Computed values

r²SCAN predicts that Ba4Ir3NbO12 (space group R-3m, rhombohedral) has an energy above hull of 0.0 meV/atom, a cohesive energy of 5.75 eV/atom, a density of 8.48 g/cm³ and a formation energy with spin-orbit coupling of -2.260 eV/atom. r²SCAN+rVV10 predicts that KCu2TcBr8 (space group P-1) has an energy above hull of 40 meV/atom, a cohesive energy of 3.03 eV/atom and a density of 4.35 g/cm³. r²SCAN+rVV10 predicts that Rb3Sm3ZrSe8 (space group R-3m, rhombohedral) (remark: 4f levels left out) has an energy above hull of 13 meV/atom and a density of 4.91 g/cm³. r²SCAN gives FrNbO3 (space group P-1, triclinic) an energy above hull of 0.0 meV/atom, a density of 6.09 g/cm³ and a formation energy with spin-orbit coupling of -2.691 eV/atom. r²SCAN+rVV10 predicts that C13H15CuN3O6S (space group P-1, triclinic) has an energy above hull of 196 meV/atom, a cohesive energy of 4.84 eV/atom and a density of 1.90 g/cm³. r²SCAN+U predicts that Sr3Sn2VO9 (space group C2/m, monoclinic) has an energy above hull of 50 meV/atom, a density of 6.03 g/cm³ and a formation energy with spin-orbit coupling of -2.655 eV/atom. r²SCAN+rVV10 predicts that RbTlBeCl4 (space group P2_1/m, monoclinic) has an energy above hull of 11 meV/atom, a cohesive energy of 3.56 eV/atom, a density of 3.91 g/cm³ and a formation energy with spin-orbit coupling of -1.771 eV/atom. r²SCAN+rVV10 predicts that CsNaAgCl3 (space group P2_1/m, monoclinic) has an energy above hull of 49 meV/atom, a cohesive energy of 3.18 eV/atom and a density of 3.63 g/cm³. r²SCAN+rVV10 gives KCeGaS4 (space group P2_1/m, monoclinic) an energy above hull of 79 meV/atom, a cohesive energy of 4.47 eV/atom and a density of 3.63 g/cm³. r²SCAN gives BiTiBO5 (space group C2/c, monoclinic) an energy above hull of 92 meV/atom, a cohesive energy of 5.82 eV/atom, a density of 6.68 g/cm³ and a formation energy with spin-orbit coupling of -2.336 eV/atom. r²SCAN gives Rb2SrNp2O7 (space group I4/mmm) an energy above hull of 52 meV/atom, a cohesive energy of 5.62 eV/atom, a density of 6.65 g/cm³ and a formation energy with spin-orbit coupling of -2.977 eV/atom. r²SCAN+rVV10 gives Gd4Se3S4 (space group C2/m) an energy above hull of 22 meV/atom, a cohesive energy of 5.52 eV/atom and a density of 5.76 g/cm³. r²SCAN predicts that Cs2AmF8 (space group I4/mmm, tetragonal) has an energy above hull of 29 meV/atom, a cohesive energy of 3.80 eV/atom, a density of 3.97 g/cm³ and a formation energy with spin-orbit coupling of -2.906 eV/atom. r²SCAN+U predicts that In2CrVO6 (space group R3, rhombohedral) has an energy above hull of 46 meV/atom and a density of 6.37 g/cm³. r²SCAN predicts that TiTcPtAl (space group F-43m, cubic) has an energy above hull of 0.0 meV/atom, a cohesive energy of 6.00 eV/atom, a density of 10.61 g/cm³ and a formation energy with spin-orbit coupling of -0.939 eV/atom. r²SCAN+rVV10 predicts that Na3Li3MgBr8 (space group R-3m) has an energy above hull of 8 meV/atom, a cohesive energy of 3.21 eV/atom and a density of 3.47 g/cm³. r²SCAN predicts that Cm3Re2O10 (space group C2/m, monoclinic) has an energy above hull of 10 meV/atom, a cohesive energy of 6.34 eV/atom, a density of 11.1 g/cm³, a net moment of 0.00 μB per formula unit and a formation energy with spin-orbit coupling of -2.662 eV/atom. r²SCAN+rVV10 predicts that Ba2FeSe3 (space group Pnma, orthorhombic) has an energy above hull of 15 meV/atom, a cohesive energy of 4.64 eV/atom and a density of 5.34 g/cm³. r²SCAN+rVV10 predicts that P4N3Cl11 (space group R3) has an energy above hull of 18 meV/atom, a cohesive energy of 3.17 eV/atom and a density of 2.01 g/cm³. r²SCAN gives CaMgB12 (space group P4/mmm) an energy above hull of 64 meV/atom, a cohesive energy of 5.83 eV/atom and a density of 2.31 g/cm³. r²SCAN+rVV10 gives Cs2CN2 (space group Immm, orthorhombic) an energy above hull of 15 meV/atom, a cohesive energy of 4.38 eV/atom and a density of 3.71 g/cm³. r²SCAN+rVV10 predicts that LiLaIn2Cl6 (space group C2/m) has an energy above hull of 77 meV/atom, a cohesive energy of 3.80 eV/atom and a density of 3.52 g/cm³. r²SCAN gives Sr4PbO5 (space group I4) an energy above hull of 13 meV/atom, a cohesive energy of 5.04 eV/atom, a density of 6.11 g/cm³ and a formation energy with spin-orbit coupling of -2.594 eV/atom. r²SCAN+rVV10 gives Tl3CeSb3Se8 (space group R-3m) an energy above hull of 37 meV/atom, a cohesive energy of 3.42 eV/atom, a density of 6.48 g/cm³ and a formation energy with spin-orbit coupling of -0.627 eV/atom.